Au14Cu30Na6Rb7 in P4/mmm, wavelength: 633, thickness: 10
functional: DFT-r2SCAN
difference in reflectivity between polarization directions at a wavelength of 633 nm: 2 points
CIELAB a* − b*: 6.0

ZnIn2S4 in R3m
functional: r2SCAN+rVV10
avg. Bader vol. (Zn): 13.4 Å^3
avg. Bader vol. (In): 16.9 Å^3
avg. Bader vol. (S): 27.9 Å^3

MnFe2Co3 in P4/mmm
functional: DFT-r2SCAN
root-mean-square displacement of manganese along the c axis at 298 K: 0.058 Å
u_rms of Mn perpendicular to c at 298 K: 0.058 Å
root-mean-square displacement of iron along the c axis at 298 K: 0.058 Å
u_rms of Fe perpendicular to c at 298 K: 0.057 Å
root-mean-square displacement of cobalt along the c axis at 298 K: 0.057 Å
u_rms of Co perpendicular to c at 298 K: 0.057 Å

TiCaCsCl6 in C2
functional: r2SCAN+U+rVV10
conduction-band density-of-states effective mass: 7.2 m0
N_c at 300 K: 4.8e+20 cm⁻³
energy offset of the next same-spin conduction band: 0.04 eV
energy separation to the opposite-spin conduction band minimum: 0.64 eV
effective hole mass: 17 m0
m*_DOS,h: 5.9 m0

BaHf2O5 in C2/m, Ba vacancy, site 2a at 0 0 0
functional: r2SCAN with HSE06 band edges
emission bandwidth at 300 K for electron capture by a center of charge -1: 0.66 eV

Li2PtP2 in P4/mbm
functional: DFT-r2SCAN
free-carrier plasma frequency: 3.80 eV
RMS Fermi velocity: 5.76 ×10⁵ m/s
resistivity–mean free path product (ρλ): 22.0 ×10⁻¹⁶ Ω m²
lowest plasma frequency ω_p: 2.71 eV
highest plasma frequency ω_p in any direction: 4.24 eV
figure of merit ρλ along the optimal transport axis: 18.4 ×10⁻¹⁶ Ω m²

La438 (La4Ni3O8) in I4/mmm
functional: r2SCAN+U
remark: not an altermagnet
current spin polarization along the optimal direction: 0.00 %
maximal altermagnetic spin-splitting energy: 0.00 eV
mean altermagnetic band splitting: 0.000 eV

AuCa3 in Cmcm
functional: DFT-r2SCAN
abs. cross section per particle volume (small sphere in water, 400–700 nm): 66 μm²/μm³
abs. cross section per particle volume (small sphere in water, 700–1350 nm): 6.1 μm²/μm³

SnGaAg2 in P21/m
functional: DFT-r2SCAN
free-carrier plasma frequency: 6.47 eV
RMS Fermi velocity: 10.3 ×10⁵ m/s
resistivity–mean free path product (ρλ): 12.7 ×10⁻¹⁶ Ω m²
lowest plasma frequency ω_p: 5.76 eV
highest plasma frequency ω_p in any direction: 6.92 eV
figure of merit ρλ along the optimal transport axis: 10.9 ×10⁻¹⁶ Ω m²

BiTm2K3Se6 in C2/m
functional: r2SCAN+rVV10
V/N: 28.4 Å^3/atom

AgZnAsO4 in I-4
functional: DFT-r2SCAN
remark: signs depend on the cell's orientation
electro-optic coefficient r63: 1.77 pm/V
electro-optic coefficient r13: 0.44 pm/V
electro-optic coefficient r51: -0.25 pm/V
electro-optic coefficient r41: -0.23 pm/V

Sr3In4Ge2 in C2/m
functional: DFT-r2SCAN
maximum ρλ over the transport axes: 151 ×10⁻¹⁶ Ω m²

elpasolite CuKCs2F6, under biaxial strain of -2.4% in the (111) plane, other dimensions fixed
functional: HSE12
minimum optical phonon frequency ω_min at the Γ point (imaginary modes negative): 68.87 cm⁻¹

RhPtF6 in P-1, calculated at 600 K
functional: DFT-r2SCAN
phonon frequency below which 50% of the heat is carried for a grain size of 100 nm: 71 cm⁻¹
phonon frequency below which 90% of the heat is carried for a grain size of 100 nm: 179 cm⁻¹

LiB13C2 in Imma, holes
functional: HSE06 + spin-orbit coupling
300 K Seebeck coefficient when doped to 1e+18 carriers per cubic centimeter: 532 μV K⁻¹
300 K Seebeck coefficient when doped to 1e+19 carriers per cubic centimeter: 335 μV K⁻¹
300 K Seebeck coefficient when doped to 1e+20 carriers per cubic centimeter: 143 μV K⁻¹
300 K Seebeck coefficient when doped to 1e+21 carriers per cubic centimeter: 75 μV K⁻¹

6H SiC(0001)B/P63/mmc MoTe2(0001)
functional: r2SCAN+rVV10 with HSE06 band edges
hole barrier from the film into the substrate: -0.08 eV
electron barrier from the substrate into the film: 1.62 eV